compound; space group; case; functional; remark; result
hexagonal scandium disilicide (ScSi2); #191; -; SCAN; -; "density of electronic states g(E) within roughly 0.2 eV on either side of the Fermi level 0.602 states/eV per atom; avg. Fermi velocity vF 6.392 10⁵ m/s"
tetragonal Y3RuAu2; #123; -; r2SCAN+rVV10; -; density of electronic states g(E) within roughly 0.2 eV on either side of the Fermi level 0.551 states/eV per atom
tetragonal Y4HfN5; #87; (110) slab, 16.0 Å thin film; LDA; -; density of electronic states g(E) within roughly 0.2 eV on either side of the Fermi level 0.161 states/eV per atom
Zr2Ta3Ge4; P21/c; (010) surface, 3.5 Å film; PBEsol; -; density of electronic states g(E) within roughly 0.2 eV on either side of the Fermi level 0.917 states/eV per atom
tetragonal Ti5Ru4Ga; #123; -; r²SCAN; doubtful; density of electronic states g(E) within roughly 0.2 eV on either side of the Fermi level 0.457 states/eV per atom
MgAg3; P63/mmc; (0001) surface, 9.5 Å film; r2SCAN+SOC; doubtful; density of electronic states g(E) within roughly 0.2 eV on either side of the Fermi level 0.327 states/eV per atom
orthorhombic Ta3Mo5; #44; P = 4 GPa; optB88-vdW; -; density of electronic states g(E) within roughly 0.2 eV on either side of the Fermi level 0.485 states/eV per atom
γ-titanium monoaluminide; -; applied [110]–[001] shear of +4.5%; HSE06; -; "density of electronic states g(E) within roughly 0.2 eV on either side of the Fermi level 0.556 states/eV per atom; avg. Fermi velocity vF 5.418 10⁵ m/s; total energy per atom referenced to zero strain 13.07 meV atom⁻¹; shear stress 5.787 GPa"
Rh3Ag2Sb; P-3m1; -2.4% biaxial strain in the (0001) plane; r2SCAN+SOC; -; "density of electronic states g(E) within roughly 0.2 eV on either side of the Fermi level 0.746 states/eV per atom; total energy per atom referenced to zero strain 19.85 meV atom⁻¹; mean biaxial stress (tension positive) -8.606 GPa"
rhombohedral Si3Te4; #166; -; r2SCAN+rVV10; doubtful; density of electronic states g(E) within roughly 0.2 eV on either side of the Fermi level 0.390 states/eV per atom
cubic TiCo; #221; -; HSE06; -; "density of electronic states g(E) within roughly 0.2 eV on either side of the Fermi level 0.296 states/eV per atom; spin polarisation of the electronic states near the Fermi level 60.02 %; largest atomic spin magnetic moment 1.598 Bohr magnetons"
hexagonal YCoGa; #189; (10-10) slab, 11.9 Å thin film; HSE12s; -; density of electronic states g(E) within roughly 0.2 eV on either side of the Fermi level 0.594 states/eV per atom
tetragonal TaFe6Ga; #123; -; PBEsol; -; "density of electronic states g(E) within roughly 0.2 eV on either side of the Fermi level 0.754 states/eV per atom; spin polarisation of the electronic states near the Fermi level -46.10 %; largest atomic spin magnetic moment 2.087 Bohr magnetons"
tetragonal SrAg4Ge3; #123; -; LAK; -; density of electronic states g(E) within roughly 0.2 eV on either side of the Fermi level 0.345 states/eV per atom
cubic Hf3TaC4; #221; -; r²SCAN; -; "density of electronic states g(E) within roughly 0.2 eV on either side of the Fermi level 0.161 states/eV per atom; arithmetic mean of the Voigt and Reuss shear moduli 212.8 GPa; VRH Young's modulus 508.3 GPa; C11 577.7 GPa; C12 126.6 GPa; C44 204.8 GPa"
rhombohedral zirconium(IV) telluride (ZrTe2); #166; -; rVV10; -; density of electronic states g(E) within roughly 0.2 eV on either side of the Fermi level 0.311 states/eV per atom